Calculated properties

| crystal | space group | case | method | remark | result |
|---|---|---|---|---|---|
| Y3Au4Ga7 | C2/m | - | r²SCAN | - | 4d-projected local density of states at the Fermi level per eV per yttrium atom 0.48; 5d-projected local density of states at the Fermi level per eV per gold atom 0.072; 4s-projected local density of states at the Fermi level per eV per gallium atom 0.047; 4p-projected local density of states at the Fermi level per eV per gallium atom 0.21 |
| Zn4B6O12Te | I-43m | - | r²SCAN | - | mean Bader charge on zinc atoms 1.20 e; mean Bader charge on boron atoms 2.45 e; mean Bader charge on oxygen atoms -1.57 e; mean Bader charge on tellurium atoms -0.59 e |
| trigonal Sc$_{2}$HfZn$_{3}$ | P$\bar{3}$m1 | - | r²SCAN | - | fractional change in magnetic moment per fractional change in volume 2.20; bulk modulus B 94.9 GPa |
| tetragonal Ba$_{5}$O$_{4}$ | I4/m | - | r2SCAN+rVV10 | - | electric field gradient (EFG) V$_{zz}$ at oxygen nuclei -0.66 ×10²¹ V/m²; η$_{Q}$(O) 0.67; O quadrupolar coupling constant C$_{Q}$ (absolute value) 0.408 MHz; highest O NQR frequency 0.114 MHz |
| triclinic C$_{18}$H$_{14}$O$_{2}$S$_{2}$ | P$\bar{1}$ | under an applied pressure of 2 GPa | r2SCAN+D3(BJ) | - | harmonic average of the effective mass of holes over crystal directions 1.316 mₑ |
| alpha-LiAlO$_{2}$ | - | - | r²SCAN | - | K$_{0}$ 156 GPa |
| monoclinic Rb$_{2}$PuO$_{3}$ | C2/m | - | r²SCAN | - | electron effective mass m* 15.00 mₑ |
| orthorhombic Sc$_{6}$Cu$_{5}$Al | Cmmm | - | r²SCAN | metallic, and in good metals electrons carry most of the heat | ratio of bulk modulus to shear modulus 2.17; v$_{l}$ 5.52 km s⁻¹; transverse speed of sound 2.95 km s⁻¹; mean sound speed 3.29 km s⁻¹; Debye temperature θ$_{D}$ 378 K; minimum lattice thermal conductivity 0.95 W/m-K |
| LiP3O8 | C2/m | - | HSE06+BSE | - | E$_{b}$ (lowest direct exciton) 1.616 eV; n at 589 nm including e–h interaction 1.646 |
| baddeleyite-type HfO$_{2}$ | - | silicon-on-hafnium substitution neighboring a tantalum-on-hafnium substitution ($\mathrm{Si_{Hf}}$–$\mathrm{Ta_{Hf}}$) | HSE06 | some electrons of Si_Hf–Ta_Hf(-2) may be the host's own | ε(-1/-2) − E$_{v}$ 5.09 eV; E$_{c}$ − ε(-1/-2) 0.60 eV |
| tetragonal Bi$_{2}$O$_{2}$Te | I4/mmm | lutetium-on-bismuth substitution ($\mathrm{Lu_{Bi}}$), substitution level 1/10 | AM05 | doubtful: it includes the strain energy of another functional's geometry | substitutional energy -4.67 eV |
| Mg2ZrRh4Ga | P4/mmm | - | r²SCAN | - | D(E$_{F}$) 0.23 per eV per atom |